Computed values

Calculations on aluminum nitride (space group R3m) with r2SCAN yield an rms atomic displacement of aluminum per Cartesian direction at 298 K of 0.055 Å and an rms atomic displacement of nitrogen per Cartesian direction at 298 K of 0.058 Å. With r²SCAN+U, we obtain for Ni2ScNbO6 (space group R3) an average volume per atom of 10.9 Å³ per atom. With r2SCAN, we obtain for ZrNbSi2O7 (space group C2) (remark: doubtful: a missing or small moment may come from starting with too little spin, or none) an average DOS within approximately ±0.4 eV of the Fermi level of 0.259 states/eV per atom. With PBEsol, we obtain for NiCo5Al4 (space group P4/mmm) (at 5 GPa) an average DOS within approximately ±0.2 eV of the Fermi level of 0.643 states/eV per atom, a spin polarisation in the vicinity of the Fermi level of -46.36 % and a maximum local spin moment of 0.869 μ_B. Calculations on Ti3Ru4Ga (space group Pmmm) with r2SCAN yield a volume-normalised absorption cross-section of a small spherical particle in water over 400–700 nm of 6.6 μm²/μm³ and a volume-normalised absorption cross-section of a small spherical particle in water over 700–1350 nm of 2.7 μm²/μm³. With PBEsol, we obtain for Sn2Mg3S4Se (space group R3m) a directionally averaged hole effective mass (harmonic mean) of 1.647 m_e. Calculations on the O vacancy next to O-site N (VO–NO) in A-type lanthanum(III) oxide with r2SCAN (remark: a level of N_O–v_O may be missing) yield a metastable ε(+5/+4) − Ev of 0.38 eV, a metastable ε(+4/+3) − Ev of 1.15 eV and a metastable ε(+3/+2) − Ev of 0.78 eV. With r2SCAN, we obtain for Sc2NbCo5B2 (space group P4/mbm) a magnetization of 0.21 T and a Fermi-level spin polarization of 70 %. With HISS, we obtain for a neutral Zn-on-Sc antisite in Sr2ScPt4Zn3 (space group P-4m2) (40-atom cell) an average DOS within approximately ±0.4 eV of the Fermi level of 0.295 states/eV per atom. Calculations on BaAg2SiTe2S2 (space group C2) with r²SCAN+rVV10 yield a hole effective mass perpendicular to the ab plane of 0.25 m_e, an effective hole mass parallel to b of 0.35 m_e and a hole effective mass along the a axis of 0.77 m_e. With HSE06, we obtain for BaDyCo4O7 (space group Cmc2_1) (remark: 4f moments left out) a largest magnitude of the magnetisation integrated over one Co-centred atomic sphere of 2.86 μ_B and a largest magnitude of the magnetisation integrated over one O-centred atomic sphere of 0.14 μ_B. With r²SCAN+rVV10, we obtain for Y4Sb2AsTe (space group P2/m) a principal EFG component Vzz at the As site of -1.18 ×10²¹ V/m², a ηQ(As) of 0.48, an As NQCC (absolute value) of 8.88 MHz, a highest zero-field quadrupole resonance frequency of the As nuclei of 4.60 MHz, a principal EFG component Vzz at the Te site of -2.94 ×10²¹ V/m² and a ηQ(Te) of 0.04.